Calculated properties

orthorhombic Hf$_3$InP [Cmcm, no. 63] / r2SCAN meta-GGA / unit cell volume 414.4 Å³ / number of atoms in the cell 20
tetragonal BeCd$_3$S$_4$ [I$\bar{4}$2m, no. 121] / HSE06 hybrid DFT / unit cell volume (Z = 2) 353.6 Å³ / volume per atom 22.10 Å³
HfWTi2Si4 [Pm] / PET-OMAD-S (machine-learned potential) / unit cell volume 118.9 Å³ / number of formula units Z 1
LuInGa2O6 [P-3m1] / PBE+D3 / unit cell volume 120.9 Å³ / number of atoms in the cell 10